{"compound": "Mo2 Ti2 V1", "space_group": "I4/mmm", "method": "r²SCAN", "unit cell volume [Å³]": 155.8, "number of atoms in the cell": 10}
{"compound": "Bi1 Br1 Cd2", "space_group": "P-6m2", "method": "PET-OMat-S (machine-learned potential)", "volume of the conventional unit cell [Å³]": 123.5, "number of atoms in the cell": 4, "volume per atom [Å³]": 30.86}
{"compound": "Al2 Co3 Ti1", "space_group": "P4/mmm", "method": "MACE-MPA-0 (machine-learned potential)", "volume of the unit cell [Å³]": 73.01, "number of atoms in the cell": 6, "volume per atom [Å³]": 12.17}
{"compound": "SiSe2", "space_group": "C2221", "method": "r2SCAN+D3(BJ)", "conventional cell volume (24 atoms) [Å³]": 668.1}
{"compound": "ordered Al0.5Ga0.5Sb", "space_group": "C222", "method": "GGA-PBEsol", "unit cell volume (24 atoms) [Å³]": 547.1}
{"compound": "ordered Ba0.5Ca0.5Te", "space_group": "P4/mmm", "method": "DFT-LDA", "cell volume [Å³]": 144.0, "number of atoms in the cell": 4}
{"compound": "Ga1 Mg1 Ni2", "space_group": "P42/mmc", "method": "r2SCAN+rVV10", "volume of the conventional unit cell [Å³]": 201.1, "number of atoms in the cell": 16}
{"compound": "Al1 In1 Se3", "space_group": "R3m", "method": "r2SCAN+D3(BJ)", "conventional cell volume (hexagonal axes, 15 atoms) [Å³]": 371.4}
{"compound": "RhPdIn2", "space_group": "P4/mmm", "method": "r2SCAN+rVV10", "unit-cell volume [Å³]": 66.92, "number of formula units Z": 1}
{"compound": "B1 FeO", "method": "optB86b-vdW", "unit cell volume (8 atoms) [Å³]": 76.00, "volume per atom [Å³]": 9.500}
{"compound": "GeIBr", "space_group": "P3m1", "method": "r2SCAN+rVV10", "volume of the unit cell [Å³]": 96.51, "number of formula units Z": 1}
{"compound": "Ge1 Se8 Sn3", "space_group": "P2/m", "method": "rev-vdW-DF2", "unit cell volume [Å³]": 304.9, "number of formula units Z": 1}
{"compound": "Au1 Ba1 La1 Te3", "space_group": "P21/m", "method": "r2SCAN+rVV10", "cell volume V (12 atoms) [Å³]": 421.2}
{"compound": "Nb1 Se1 Te1", "space_group": "P63mc", "method": "PBE+D3(BJ)", "cell volume V [Å³]": 140.8, "number of atoms in the cell": 6, "volume per atom [Å³]": 23.47}
{"compound": "PtAu3", "space_group": "P4/mmm", "method": "EAM (force field)", "unit cell volume (Z = 1) [Å³]": 70.55}
{"compound": "F6 La1 Rb3", "space_group": "C2/m", "method": "optB88-vdW", "volume of the conventional unit cell [Å³]": 457.6, "number of formula units Z": 2}
{"compound": "F2 Mg1 Mn1 O8 P2 V1", "space_group": "P-1", "method": "r2SCAN+U", "unit cell volume (Z = 1) [Å³]": 177.8, "volume per atom [Å³]": 11.85}
{"compound": "MoSn2Se3Te3", "space_group": "P3m1", "method": "DFT-LDA", "unit cell volume (9 atoms) [Å³]": 229.4}
{"compound": "Al1 O1 V2", "space_group": "P63/mmc", "method": "r²SCAN", "unit-cell volume [Å³]": 90.31, "number of formula units Z": 2}
{"compound": "W2MnCo3Ga2", "space_group": "I4mm", "method": "MACE-MPA-0 (machine-learned potential)", "conventional cell volume (Z = 2) [Å³]": 201.3}
{"compound": "V1 Zn3", "space_group": "P63/mmc", "method": "r²SCAN", "unit cell volume (Z = 2) [Å³]": 110.2}
{"compound": "Fe1 Ni2 Pt1", "space_group": "Fm-3m", "method": "EAM (force field)", "conventional cell volume (Z = 4) [Å³]": 184.2}
{"compound": "ordered LaGe0.5Si0.5", "space_group": "Pmc21", "method": "MACE-MPA-0 (machine-learned potential)", "cell volume V [Å³]": 207.7, "number of atoms in the cell": 8}
{"compound": "Ag1 Al1 S4 Sn1", "space_group": "I-4", "method": "GGA-PBEsol", "volume of the unit cell (Z = 2) [Å³]": 324.7}